Formula, Symmetry, Theory, Remark, Magnetic moment [μB/atom]
Lu₅Si₃, P6₃/mcm, r2SCAN, -, 0.00
Fe₂NiPd, I4/mmm, r2SCAN, -, 1.75
Cs₂RbZnF₆, Fm3̄m, r2SCAN, -, 0.10
CaCu₃Ge₂, P6/mmm, r2SCAN, -, 0.00
perovskite KNiF₃, Pm3̄m, r2SCAN+D4, in its own antiferromagnetic order, 0.00
K₃Sr₅Ge₄Ta₄O₂₄, P4̄3m, r2SCAN, the magnetic order is undecided, 0.02
CaPr₂Y₂Zn₃, P4/mmm, r2SCAN, 4f moments left out; the magnetic order is undecided, 0.07
CaZrN2, R-3m, HSE06, -, 0.00